Compound  Space group  Theory  Result
BiAlB2O6  R-3  DFT-HSE06  unit cell volume (hexagonal axes) 305.1 Å³; number of formula units Z 3; volume per atom 10.17 Å³
Ga2Ru3Zr2  C2/m  DFT-r2SCAN  volume of the unit cell (Z = 2) 228.9 Å³; volume per atom 16.35 Å³
Hg3MgO2S2  C2  DFT-HSE06  conventional cell volume 321.0 Å³; number of atoms in the cell 16; volume per atom 20.06 Å³
Al3N2As  I-4m2  DFT-PBEsol  cell volume V 164.2 Å³; number of atoms in the cell 12
Ga2In2BAs5  Cm  DFT-HSE06  volume of the conventional unit cell (Z = 2) 455.3 Å³; volume per atom 22.76 Å³
BaCaCdAsBi  Cmc21  DFT-r2SCAN  cell volume 636.1 Å³; number of atoms in the cell 20
CsRbK2Nb4O12  I4/mmm  MACE-MPA-0 (machine-learned potential)  volume of the unit cell 550.8 Å³; number of formula units Z 2
MgLa2Ge2  P4/mbm  DFT-r2SCAN  unit cell volume 261.2 Å³; number of atoms in the cell 10
BaAl2TeI6  P1  r2SCAN+rVV10  conventional cell volume 412.7 Å³; number of formula units Z 1
Ta2VCN2  Amm2  AM05  cell volume (12 atoms) 130.6 Å³; volume per atom 10.89 Å³
Al10MoW  P312  SG4  cell volume V 181.8 Å³; number of formula units Z 1; volume per atom 15.15 Å³
VLaO3  Pnma  DFT-PBE  unit cell volume (20 atoms) 242.6 Å³
HfZr2C2  P3m1  DFT-r2SCAN  volume of the conventional unit cell 155.8 Å³; number of atoms in the cell 10; volume per atom 15.58 Å³
LiNaO  Cmmm  DFT-r2SCAN  cell volume 150.2 Å³; number of atoms in the cell 12
In5P2Bi2Sb  C2  MACE-MPA-0 (machine-learned potential)  unit cell volume (Z = 2) 661.1 Å³; volume per atom 33.06 Å³
MgGeTeO6  P312  SevenNet-l3i5 (machine-learned potential)  volume of the conventional unit cell (Z = 1) 101.9 Å³
BeCu4Se4  P-42m  DFT-r2SCAN  unit-cell volume (9 atoms) 161.2 Å³
pyrochlore Sn2Lu2O7  -  DFT-HSE06  unit cell volume (Z = 8) 1093 Å³
GaAsO4  F-43m  DFT-r2SCAN  unit-cell volume 507.3 Å³; number of formula units Z 4
Ga2Mg4Y2Si  Pm  DFT-r2SCAN  cell volume V (18 atoms) 385.2 Å³; volume per atom 21.40 Å³
Cd4SeTe3  Amm2  DFT-r2SCAN  volume of the conventional unit cell 537.7 Å³; number of atoms in the cell 16
LaFeO3  Imma  DFT-PBEsol  cell volume 224.0 Å³; number of formula units Z 4; volume per atom 11.20 Å³
Sn3HfO8  P2  DFT-HSE06  conventional cell volume 142.9 Å³; number of atoms in the cell 12
HgY  Pm-3m  DFT-r2SCAN  unit-cell volume 50.88 Å³; number of formula units Z 1
IrCoThSi2  P4/nmm  DFT-r2SCAN  cell volume V 166.1 Å³; number of atoms in the cell 10; volume per atom 16.61 Å³
Sb3Se2  R-3m  PET-OMAD-S (machine-learned potential)  unit-cell volume (hexagonal axes) 402.4 Å³; number of atoms in the cell 15
half-Heusler AgMgSb  -  PET-OMAD-S (machine-learned potential)  cell volume V 270.8 Å³; number of atoms in the cell 12
Po3SeS5  P1  HSE06+D3(BJ)  unit-cell volume (Z = 1) 228.2 Å³
Mn4GaAl  Cmmm  r2SCAN+rVV10  cell volume 135.0 Å³; number of formula units Z 2; volume per atom 11.25 Å³
CdO2  Pnnm  DFT (LDA)  conventional cell volume 72.60 Å³; number of formula units Z 2; volume per atom 12.10 Å³
CuNiTi  I4mm  MACE-MPA-0 (machine-learned potential)  cell volume 78.72 Å³; number of atoms in the cell 6
Li5Ca3Ag2  P4/mbm  DFT-r2SCAN  unit cell volume 498.0 Å³; number of atoms in the cell 20